Calculated properties

compound	space group	system	theory	result	observed
Hf2ZrNi4Bi2Sb2	I-42m	-	DFT-r2SCAN	G-modulus 64.8 GPa; Young's modulus E 163 GPa; Poisson's ratio 0.26; ρ_calc 9.87 g/cm3; bulk modulus 113 GPa; Ranganathan–Ostoja-Starzewski anisotropy index 0.03	-
ZrNi4Ag (110) surface	F-43m	top layer 2 Ni, then ZrNi2Ag and, on the other side, top layer ZrNi2Ag, then 2 Ni	DFT-r2SCAN	mean surface energy γ 2.37 J/m^2; mean direction-averaged surface stress (tensile positive) 1.6 N/m	-
cubic La2O3	Ia-3	-	DFT-HSE06	theoretical energy gap 4.93 eV	La2O3 (C-form, Ia-3): optical gap = 5.6 eV (film, onset of strong absorption, UV absorption edge)
YScO3	P63cm	Co on Sc's site	r²SCAN with HSE06 band edges	number of unpaired spins in charge state +2 4; number of unpaired spins in charge state +1 3; number of unpaired spins in charge state -1 3; number of unpaired spins in charge state -2 2	-